DFT results

Within r2SCAN+rVV10 and r2SCAN, molybdenum(IV) selenide (MoSe<sub>2</sub>) [P-6m2] is found to have a ν of the strongest IR band of 288 1/cm, an intensity of the strongest infrared line of 84.2 km/mol, a summed IR intensity ΣI_IR of 87.5 km/mol and a largest ω<sub>LO</sub> among the polar modes of 355 1/cm.

Within r2SCAN meta-GGA, thallium(I) orthovanadate (Tl<sub>3</sub>VO<sub>4</sub>) [Imm2] is found to have a ν of the strongest IR band of 726 1/cm, an intensity of the strongest infrared line of 2340 km/mol, a summed IR intensity ΣI_IR of 7458 km/mol and a largest ω<sub>LO</sub> among the polar modes of 845 1/cm.

K<sub>2</sub>NiO<sub>2</sub> [I4/mmm] was studied in r2SCAN+U and HSE06, where its ν of the strongest IR band equals 832 1/cm, its intensity of the strongest infrared line equals 693 km/mol, its summed IR intensity ΣI_IR equals 1246 km/mol and its largest ω<sub>LO</sub> among the polar modes equals 898 1/cm.

Within r2SCAN+U and HSE06, KFeMo<sub>2</sub>O<sub>8</sub> [P-3m1] is found to have a ν of the strongest IR band of 799 1/cm, an intensity of the strongest infrared line of 7193 km/mol, a summed IR intensity ΣI_IR of 11955 km/mol and a largest ω<sub>LO</sub> among the polar modes of 977 1/cm.

Within r2SCAN meta-GGA, wadeite-type potassium tetrasilicate is found to have a ν of the strongest IR band of 986 1/cm, an intensity of the strongest infrared line of 2792 km/mol, a summed IR intensity ΣI_IR of 11097 km/mol and a largest ω<sub>LO</sub> among the polar modes of 1167 1/cm.

Within r2SCAN meta-GGA, Nb<sub>2</sub>MoO<sub>8</sub> [P1] is found to have a ν of the strongest IR band of 697 1/cm, an intensity of the strongest infrared line of 3946 km/mol, a summed IR intensity ΣI_IR of 22079 km/mol and a largest ω<sub>LO</sub> among the polar modes of 994 1/cm.

Within r2SCAN meta-GGA, Li<sub>2</sub>SrGeS<sub>4</sub> [I-42m] is found to have a ν of the strongest IR band of 368 1/cm, an intensity of the strongest infrared line of 1390 km/mol, a summed IR intensity ΣI_IR of 2866 km/mol and a largest ω<sub>LO</sub> among the polar modes of 450 1/cm.

Within r2SCAN meta-GGA, monoclinic Cu<sub>2</sub>SiS<sub>3</sub> [Cc] is found to have a ν of the strongest IR band of 553 1/cm, an intensity of the strongest infrared line of 488 km/mol, a summed IR intensity ΣI_IR of 1821 km/mol and a largest ω<sub>LO</sub> among the polar modes of 581 1/cm.

Within r2SCAN meta-GGA, BaMgSiS<sub>4</sub> [P2<sub>1</sub>/m] is found to have a ν of the strongest IR band of 575 1/cm, an intensity of the strongest infrared line of 671 km/mol, a summed IR intensity ΣI_IR of 2986 km/mol and a largest ω<sub>LO</sub> among the polar modes of 614 1/cm.

Within r2SCAN+U and HSE06, Na<sub>3</sub>Fe<sub>5</sub>O<sub>9</sub> [C2/c] is found to have a ν of the strongest IR band of 621 1/cm, an intensity of the strongest infrared line of 1707 km/mol, a summed IR intensity ΣI_IR of 11040 km/mol and a largest ω<sub>LO</sub> among the polar modes of 766 1/cm.

Within r2SCAN+U and HSE06, NiV<sub>2</sub>O<sub>6</sub>·4H<sub>2</sub>O [C2/c] is found to have a ν of the strongest IR band of 3441 1/cm, an intensity of the strongest infrared line of 3679 km/mol, a summed IR intensity ΣI_IR of 20098 km/mol and a largest ω<sub>LO</sub> among the polar modes of 3646 1/cm.

Sn<sub>2</sub>WO<sub>5</sub> [P2<sub>1</sub>/c] was studied in r2SCAN+rVV10 and r2SCAN, where its ν of the strongest IR band equals 513 1/cm, its intensity of the strongest infrared line equals 1444 km/mol, its summed IR intensity ΣI_IR equals 9770 km/mol and its largest ω<sub>LO</sub> among the polar modes equals 945 1/cm.

LiZnAsO<sub>4</sub>·H<sub>2</sub>O [Pna2<sub>1</sub>] was studied in r2SCAN meta-GGA, where its ν of the strongest IR band equals 831 1/cm, its intensity of the strongest infrared line equals 643 km/mol, its summed IR intensity ΣI_IR equals 5287 km/mol and its largest ω<sub>LO</sub> among the polar modes equals 3704 1/cm.

Within r2SCAN+rVV10 and r2SCAN, SrCa2Bi2 [P-3m1] is found to have a ν of the strongest IR band of 167 1/cm, an intensity of the strongest infrared line of 385 km/mol, a summed IR intensity ΣI_IR of 851 km/mol and a largest ω<sub>LO</sub> among the polar modes of 188 1/cm.

Within r2SCAN and HSE06, Sr5V3O13 [P63/m] is found to have a ν of the strongest IR band of 799 1/cm, an intensity of the strongest infrared line of 5520 km/mol, a summed IR intensity ΣI_IR of 12550 km/mol and a largest ω<sub>LO</sub> among the polar modes of 916 1/cm.

Within PBEsol+U, LiAg<sub>3</sub>Ru<sub>2</sub>O<sub>6</sub> [C2/m] is found to have a ν of the strongest IR band of 523 1/cm, an intensity of the strongest infrared line of 2423 km/mol, a summed IR intensity ΣI_IR of 7764 km/mol and a largest ω<sub>LO</sub> among the polar modes of 695 1/cm.

ZnMnO(PO<sub>4</sub>) [C2/c] was studied in r2SCAN+U and HSE06, where its ν of the strongest IR band equals 672 1/cm, its intensity of the strongest infrared line equals 1446 km/mol, its summed IR intensity ΣI_IR equals 6756 km/mol and its largest ω<sub>LO</sub> among the polar modes equals 1142 1/cm.

magnesium dimolybdate (MgMo<sub>2</sub>O<sub>7</sub>) [P2<sub>1</sub>/c] was studied in r2SCAN meta-GGA, where its ν of the strongest IR band equals 794 1/cm, its intensity of the strongest infrared line equals 1476 km/mol, its summed IR intensity ΣI_IR equals 7199 km/mol and its largest ω<sub>LO</sub> among the polar modes equals 1032 1/cm.

Ba2CuTeO6 [P-1] was studied in r2SCAN and HSE06, where its ν of the strongest IR band equals 354 1/cm, its intensity of the strongest infrared line equals 833 km/mol, its summed IR intensity ΣI_IR equals 6459 km/mol and its largest ω<sub>LO</sub> among the polar modes equals 720 1/cm.

Cr<sub>8</sub>O<sub>21</sub> [P-1] was studied in r2SCAN+U and HSE06, where its ν of the strongest IR band equals 759 1/cm, its intensity of the strongest infrared line equals 8083 km/mol, its summed IR intensity ΣI_IR equals 26681 km/mol and its largest ω<sub>LO</sub> among the polar modes equals 1097 1/cm.

Within r2SCAN meta-GGA, DyAsTe [Pnma] is found to have a ν of the strongest IR band of 133 1/cm, an intensity of the strongest infrared line of 154 km/mol, a summed IR intensity ΣI_IR of 504 km/mol and a largest ω<sub>LO</sub> among the polar modes of 174 1/cm.

BaSc2(P2O7)2 [P-1] was studied in r2SCAN meta-GGA, where its ν of the strongest IR band equals 932 1/cm, its intensity of the strongest infrared line equals 2340 km/mol, its summed IR intensity ΣI_IR equals 18254 km/mol and its largest ω<sub>LO</sub> among the polar modes equals 1271 1/cm.

Within r2SCAN+U and HSE06, FeW<sub>3</sub>(PO<sub>4</sub>)<sub>6</sub> [P1] is found to have a ν of the strongest IR band of 873 1/cm, an intensity of the strongest infrared line of 4015 km/mol, a summed IR intensity ΣI_IR of 48455 km/mol and a largest ω<sub>LO</sub> among the polar modes of 1291 1/cm.

MnPtF6 [R-3] was studied in r2SCAN+U and HSE06, where its ν of the strongest IR band equals 554 1/cm, its intensity of the strongest infrared line equals 970 km/mol, its summed IR intensity ΣI_IR equals 2005 km/mol and its largest ω<sub>LO</sub> among the polar modes equals 637 1/cm.